First-principles data

We ran r²SCAN on YAg2F6 (space group Immm) and found that its magnetic ordering temperature in the mean-field approximation is 151 K and its Weiss temperature is 151 K. When the Ti-Fe-Rh compound Ti8FeRh3 (space group P4/mmm, #123) is calculated with r²SCAN, the magnetic ordering temperature in the mean-field approximation is 94 K and the Weiss temperature is 94 K. We ran r2SCAN+rVV10 on Tl2TcCl6 (thallium technetium chloride) (space group Fm-3m, #225) and found that its magnetic ordering temperature in the mean-field approximation is 27 K, its Weiss temperature is -82 K, its energy width of the spin-wave spectrum is 9.4 meV and its highest magnon speed is 7.0 km s⁻¹. When Br2FTi (space group Immm, #71) is calculated with r2SCAN+U+rVV10, the magnetic ordering temperature in the mean-field approximation is 32 K, the Weiss temperature is -40 K, the energy width of the spin-wave spectrum is 14 meV and the highest magnon speed is 7.5 km s⁻¹.